At the BEEF-vdW level, polydymite (Ni3S4) shows a unit cell volume of 865.8 Å³ and a number of formula units Z of 8.

At the hybrid DFT (HSE06) level, orthorhombic Cu2GeSe3 shows a cell volume of 262.3 Å³ and a number of formula units Z of 2.

According to DFT (r2SCAN), EuPd2Cu3 [P6/mmm] has a volume of the conventional unit cell (Z = 1) of 98.10 Å³.

According to DFT (r2SCAN), CsLiS [P-6m2] has a cell volume V (3 atoms) of 82.93 Å³.

According to r2SCAN+rVV10, Rb2SbBr5 [Pnma] has a cell volume V of 1147 Å³ and a number of atoms in the cell of 32.

At the PET-OMAD-S (machine-learned potential) level, TaS4 [P4/mcc] shows a volume of the conventional unit cell (10 atoms) of 181.2 Å³.

According to HISS, Sn3SeS2 [C2/m] has a volume of the conventional unit cell (12 atoms) of 300.9 Å³.

At the DFT (PBEsol) level, La3AuN [Cmcm] shows a volume of the conventional unit cell (Z = 4) of 490.0 Å³.

At the r2SCAN+U level, Ni2IrO5 [P-1] shows a unit cell volume of 182.9 Å³ and a number of atoms in the cell of 16.

According to PET-MAD-S 1.6 (machine-learned potential), zinc-blende InSb has a unit cell volume (8 atoms) of 279.7 Å³.

According to DFT (PBEsol), CuZn4O5 [I-4m2] has a conventional cell volume (20 atoms) of 234.5 Å³.

According to PET-OMat-S (machine-learned potential), CdGaBiSe [R3m] has a cell volume V (hexagonal axes) of 383.8 Å³ and a number of formula units Z of 3.

According to DFT (r2SCAN), ordered BaIn0.5Ga0.5 [Amm2] has a unit cell volume of 603.0 Å³ and a number of atoms in the cell of 16.

At the DFT-LDA level, CsKCl2 [P4/mmm] shows a cell volume of 112.9 Å³ and a number of formula units Z of 1.

At the DFT (PBEsol) level, L12 PtFe3 [Pm-3m] shows a unit cell volume (Z = 1) of 49.54 Å³.

According to hybrid DFT (HSE06), Au2TiAl [Fm-3m] has a cell volume of 263.1 Å³ and a number of atoms in the cell of 16.

At the PET-OMat-S (machine-learned potential) level, WCr4Al [F-43m] shows a volume of the conventional unit cell (Z = 4) of 309.6 Å³ and a volume per atom of 12.90 Å³.

According to DFT (PBEsol), GeSb [Pmna] has a volume of the unit cell of 376.9 Å³ and a number of formula units Z of 8.

According to DFT-LDA, La2RuCoO6 [Fm-3m] has a volume of the unit cell (Z = 4) of 450.4 Å³.

At the DFT (r2SCAN) level, A15 Nb3Au shows a unit cell volume (Z = 2) of 142.0 Å³.

According to DFT (r2SCAN), CuSiP2 [I-42d] has a unit-cell volume (16 atoms) of 283.4 Å³.

According to PET-OMat-S (machine-learned potential), Ni7Sn [Fm-3m] has a volume of the conventional unit cell of 380.0 Å³ and a number of formula units Z of 4.

According to DFT (r2SCAN), Sr2Pd3As3 [Immm] has a volume of the unit cell of 676.2 Å³ and a number of formula units Z of 4.

At the r2SCAN+rVV10 level, cubic double perovskite Ba2BiTaO6 shows a cell volume V (40 atoms) of 631.1 Å³.

According to r2SCAN+rVV10, LiSr2MnH6 [P-3m1] has a unit cell volume of 311.1 Å³, a number of formula units Z of 3 and a volume per atom of 10.37 Å³.

At the DFT-LDA level, ZrTe2 [P-3m1] shows a unit cell volume of 85.56 Å³, a number of formula units Z of 1 and a volume per atom of 28.52 Å³.

According to DFT (r2SCAN), ordered Zn0.5Cd0.5N6 [P1] has a unit cell volume of 208.5 Å³, a number of atoms in the cell of 14 and a volume per atom of 14.89 Å³.

According to MACE-MPA-0 (machine-learned potential), BaSrH2N2 [Amm2] has a volume of the unit cell of 206.5 Å³ and a number of atoms in the cell of 12.

At the r2SCAN+rVV10 level, Sb2STe2 [R-3m] shows a unit cell volume (hexagonal axes) of 449.0 Å³ and a number of formula units Z of 3.

According to DFT (r2SCAN), Y2ON [R-3m] has a unit cell volume (hexagonal axes, Z = 3) of 170.4 Å³.

At the DFT (PBEsol) level, ordered Sn0.125Si0.875 [Pmm2] shows a unit cell volume of 172.8 Å³ and a number of atoms in the cell of 8.

At the DFT (PBE) level, Pd2SbI2 [R3m] shows a cell volume (hexagonal axes, 15 atoms) of 427.7 Å³.